Calculated properties

A-type gadolinia, (112̄0) in-plane biaxial strain of +1.6% / PBEsol / unit-cell parameter a: 3.736 Å / lattice constant c: 5.927 Å / crystallographic density D_x: 8.536 g cm⁻³ / mean nearest-neighbor separation: 2.300 Å / shortest Gd–X distance (X in the first shell): 2.232 Å / longest Gd bond length in the first coordination shell: 2.647 Å [observed: unstrained Gd2O3 (phase not stated): density = 7.407 g/cm³ (powder, 288 K, printed as relative density)]
lanthanum copper tin oxide La₂CuSnO₆ [#11] / r2SCAN / K/μ: 2.34 / longitudinal sound velocity: 5.74 km s⁻¹ / shear sound velocity: 3.00 km s⁻¹ / mean acoustic wave velocity: 3.35 km s⁻¹ / θ_D: 424 K / minimum phonon thermal conductivity: 1.2 W/(m K)
strontium scandium oxide Sr₃Sc₂O₆ [#139], native O interstitial / r2SCAN with HSE06 band edges (remark: further charges may be stable) / (2−/0) transition level above the valence band: 1.25 eV / (2−/0) transition level below the conduction band: 2.80 eV
sodium thiocarbonate [#15] / r2SCAN / ⟨V_Bader⟩(Na): 9.9 Å³ / ⟨V_Bader⟩(C): 10.6 Å³ / ⟨V_Bader⟩(S): 32.8 Å³